Task: estimate the r2SCAN result for tetragonal Rh2Mg2Si in P4/mbm, no. 127.
Answer: electric field gradient (EFG) Vzz at silicon nuclei 7.10 ×10²¹ V/m² and asymmetry parameter η of the Si EFG tensor 0.00

Q: What does r2SCAN give for Zr3InN in Pmmm?
A: The electric field gradient (EFG) Vzz at indium nuclei is 13.3 ×10²¹ V/m², the asymmetry parameter η of the In EFG tensor is 0.17, the unsigned quadrupole coupling constant (QCC) of In is 249 MHz, the highest-frequency In NQR line is 41.3 MHz, the electric field gradient (EFG) Vzz at nitrogen nuclei is -2.56 ×10²¹ V/m² and the asymmetry parameter η of the N EFG tensor is 0.29.